Computed values

When Sr2Pt3Ge (R-3m) is calculated with r²SCAN, the Bader volume averaged over Sr sites is 16.7 Å³, the Bader volume averaged over Pt sites is 23.0 Å³ and the Bader volume averaged over Ge sites is 17.6 Å³.
When NaPbFeO<sub>4</sub> (No. 26) is calculated with r2SCAN+U shifted to the HSE06 gap, the RI at 589 nm (along a) is 2.37, the refractive index n<sub>b</sub> at 589 nm is 2.41 and the RI at 589 nm (along c) is 2.35.
We ran r²SCAN on Hf<sub>3</sub>TaGa<sub>2</sub> (No. 42) and found that its 5d-projected local density of states at the Fermi level per eV per hafnium atom is 0.69, its 5d-projected local density of states at the Fermi level per eV per tantalum atom is 0.80, its 4s-projected local density of states at the Fermi level per eV per gallium atom is 0.014 and its 4p-projected local density of states at the Fermi level per eV per gallium atom is 0.27.
When K3UBr6 (P21/c) is calculated with r2SCAN+U, the net spin moment is 0.30 μB per atom.
When La<sub>3</sub>Pt<sub>2</sub>Sn<sub>7</sub> (No. 65) is calculated with r²SCAN, the DOS at the Fermi level is 0.32 per eV per atom.
When strontium orthostannate (No. 64) is calculated with HSE, the high-frequency dielectric constant is 3.49, the refractive index (RI) is 1.87, the birefringence δ is 0.018, the normal-incidence reflectance below the band gap is 0.092 and the high-frequency polarizability α<sub>∞</sub> is 11.3 Å³ per formula unit.
We ran GLLB-SC on AsCl3 (R-3) (at 3 GPa) and found that its theoretical band gap is 5.24 eV.
When PdCrS<sub>4</sub> (No. 10) is calculated with r²SCAN, the net spin moment is 0.41 μB per atom.
We ran GGA-PBEsol on Co<sub>2</sub>InS<sub>2</sub> (No. 139) and found that its ΔH<sub>f</sub> is -0.36 eV per atom.
We ran r²SCAN on SrAuAl<sub>6</sub> (No. 123) and found that its high-energy cut-off of the phonon spectrum is 48 meV.
When Ti5Nb2 (C2/c) is calculated with r²SCAN, the interband ε<sub>2</sub> at 3 eV is 19 and the interband ε<sub>2</sub> at 5 eV is 8.7.
We ran HSE on the (010) surface plane of Na<sub>2</sub>HgF<sub>4</sub> (No. 12) (8.5 Å film) and found that its theoretical E<sub>g</sub>^dir is 3.904 eV.
We ran r2SCAN with HSE06 band edges on an interstitial H atom (H<sub>i</sub>) in Cu<sub>4</sub>CdZnSn<sub>2</sub>S<sub>8</sub> (No. 111) (in the growth that favours it most) (remark: further charges may be stable) and found that its defect formation energy with E<sub>F</sub> halfway between the VBM and CBM is 1.41 eV.
When Se substituting for P (3-fold site) in CsCdInP2 (C2/m) (1 in 12) is calculated with r²SCAN (remark: doubtful), the energy of substitution is -0.73 eV.
We ran GGA-PBEsol on BaCa<sub>2</sub>GaO<sub>4</sub>F (No. 140) (-1% biaxial strain in the (001) plane) and found that its atomic volume is 13.2 Å³/atom.
We ran r²SCAN on Ta4SnGeC2 (P-6m2) (remark: metallic, and in good metals electrons carry most of the heat) and found that its ratio of bulk to shear moduli (K/G) is 2.10, its longitudinal acoustic velocity is 5.00 km s⁻¹, its transverse elastic wave velocity v<sub>t</sub> is 2.70 km s⁻¹, its average elastic wave velocity v<sub>m</sub> is 3.01 km s⁻¹, its Debye temp. is 364 K and its κ<sub>min</sub> is 0.95 W/mK.